First-principles data

At the r2SCAN meta-GGA level, a neutral vacancy on the scandium sublattice (V_Sc) in ScRhCu₂ (space group P4/mmm) (supercell of 32 atoms) shows an average outward displacement of the defect's nearest neighbors of -0.079 Å and a largest atomic shift in the host crystal of 0.082 Å. At the DFT (PBEsol) level, a neutral Cm-on-Cd antisite in Cm3CdO4 (space group R-3m) (32-atom cell) shows an average outward displacement of the defect's nearest neighbors of -0.185 Å and a largest atomic shift in the host crystal of 0.185 Å. At the DFT (PBEsol) level, a neutral vacancy on the germanium sublattice (V_Ge) (site 2 of 3) in SnGe₃S₂Se₂ (space group R3m) (supercell of 32 atoms) shows an average outward displacement of the defect's nearest neighbors of 0.013 Å and a largest atomic shift in the host crystal of 0.310 Å. According to r2SCAN meta-GGA, neutral strontium on the zirconium site (Sr_Zr) in Sr₂ZrAlO₆ (space group Fm3̄m) (supercell of 40 atoms) has an average outward displacement of the defect's nearest neighbors of 0.162 Å and a largest atomic shift in the host crystal of 0.587 Å.